crystal; space group; system; functional; result
SrPtGeO₅; C2/c, No. 15; -; r2SCAN; "electron effective mass at 11° from the normal to the bc plane 0.59 m0; me*[010] 0.71 m0; electron effective mass me* at 11° from c 3.0 m0"
FrLiAmO₃; Cmcm, No. 63; -; HSE06; calculated band gap 1.18 eV
Ge₃AsP₂; C2/m, No. 12; indium replacing germanium (In_Ge) (next to 1 Ge and 3 P), 1 of 18 replaced; HSE06+D3(BJ); "calculated largest gap near EF 0.705 eV; calculated energy gap between occupied and unoccupied states 0.000 eV"
Sr₃Ga₂Sn₃; Cmcm, No. 63; -; r2SCAN; "average QTAIM charge of Sr 1.32 e; average QTAIM charge of Ga -0.47 e; average QTAIM charge of Sn -1.01 e"